First-principles data

With r²SCAN, we obtain for In2AlN2As (P3m1) a cell volume (12 atoms) of 209.8 Å³.
With r²SCAN, we obtain for LiCuMgS₂ (Pccm) a cell volume of 192.4 Å³ and a number of atoms in the cell of 10.
Calculations on Li₂AuI (Fm3̄m) with SCAN+rVV10 yield a cell volume of 340.5 Å³ and a number of formula units Z of 4.
With PBE, we obtain for Li₂PbAl (P4/mmm) a cell volume (4 atoms) of 76.50 Å³.
With PBEsol, we obtain for MgZnPbTiO₆ (R3) a cell volume (hexagonal axes) of 336.0 Å³ and a number of atoms in the cell of 30.
Calculations on CoPd₂ (P4/nmm) with r²SCAN yield a cell volume (6 atoms) of 82.20 Å³.
Calculations on Na₂LaBiS₄ (P2/m) with MS2 yield a cell volume (8 atoms) of 194.6 Å³.
Calculations on ZrMnCoGe (F4̄3m) with PET-OMat-S (machine-learned potential) yield a cell volume (Z = 4) of 219.5 Å³ and a volume per atom of 13.72 Å³.
With PET-OMAD-S (machine-learned potential), we obtain for CaY₆Ag (P6̄m2) a cell volume of 233.9 Å³ and a number of formula units Z of 1.
Calculations on Ti₇Nb₉ (P4̄3m) with r²SCAN yield a cell volume (16 atoms) of 284.5 Å³ and a volume per atom of 17.78 Å³.
With r2SCAN+rVV10, we obtain for Sc₂Ge (P4/nmm) a cell volume of 122.6 Å³ and a number of atoms in the cell of 6.
With r2SCAN+U+rVV10, we obtain for CoHfSnO₆ (P2₁2₁2) a cell volume (Z = 4) of 396.4 Å³.